1. SrSiF6 (P42/mcm): r2SCAN formation energy per atom -3.8 eV atom⁻¹
2. KHAs₂O₆ (C2): HSE06 formation energy per atom -1.3 eV atom⁻¹
3. KInMo₂O₈ (R-3): r2SCAN formation energy per atom -2.1 eV atom⁻¹
4. HfTi₂SnS₈ (C2/m): SCAN (remark: doubtful: it includes the strain energy of another functional's geometry) formation energy per atom -1.3 eV atom⁻¹
5. Zr₅MnSn₃ (P6₃/mcm): r2SCAN formation energy per atom -0.5 eV atom⁻¹
6. ordered NbI₃.₂₅Br₀.₇₅ (P1): r2SCAN+rVV10 formation energy per atom -0.7 eV atom⁻¹
7. Pd₂ZrTe₄ (P-3m1): r2SCAN+rVV10 formation energy per atom -0.6 eV atom⁻¹
8. CaIn (Pm-3m): r2SCAN formation energy per atom -0.6 eV atom⁻¹
9. W₃HfSi₅ (Cm): PBEsol formation energy per atom -0.3 eV atom⁻¹
10. Na2Cu2Si2O7 (C2): r2SCAN formation energy per atom -2.0 eV atom⁻¹
11. CuMnO(SO4) (C2/c): r2SCAN formation energy per atom -1.4 eV atom⁻¹
12. ordered RbIn₀.₅Al₀.₅As₂ (P4₂/m): r2SCAN+rVV10 formation energy per atom -0.5 eV atom⁻¹
13. YPt₂Al₂ (P4/nmm): PBE formation energy per atom -1.1 eV atom⁻¹
14. Rb2Mn2Co2H13 (Imm2): r2SCAN formation energy per atom -0.1 eV atom⁻¹
15. (NH₂S₂Cl)₂(S₂Cl₂)(Cl₂)₂ (C2): r2SCAN+rVV10 formation energy per atom -0.2 eV atom⁻¹
16. CuPt-ordered In₀.₅Ga₀.₅P (R3m): HSEsol formation energy per atom -0.4 eV atom⁻¹